First-principles data

| crystal | space group | theory | remark | result |
|---|---|---|---|---|
| BiAs3Sb4Se6Te6 | Pm | PBE+D3(BJ) | - | unit cell volume 547.8 Å³; number of formula units Z 1; volume per atom 27.39 Å³ |
| Cu3SbTe4 | C2/m | HSE06 hybrid DFT | - | unit cell volume (16 atoms) 383.8 Å³ |
| Ta2W4Mo | R-3m | DFT (PBEsol) | - | unit cell volume (hexagonal axes, 21 atoms) 338.6 Å³ |
| wurtzite MgTe | - | DFT (PBE) | doubtful | unit cell volume 137.9 Å³; number of formula units Z 2 |
| Sr2Ag | Pnnm | DFT (PBEsol) | - | unit cell volume 249.0 Å³; number of atoms in the cell 6; volume per atom 41.51 Å³ |
| CaSrLi8B4O12 | P2/m | DFT (PBE) | - | unit cell volume 275.5 Å³; number of formula units Z 1 |
| SrTi2C2 | I4/mmm | HISS | - | unit cell volume (Z = 2) 165.4 Å³; volume per atom 16.54 Å³ |
| Zn2CdCs2S4 | C2/m | r2SCAN+rVV10 | - | unit cell volume (Z = 2) 458.3 Å³; volume per atom 25.46 Å³ |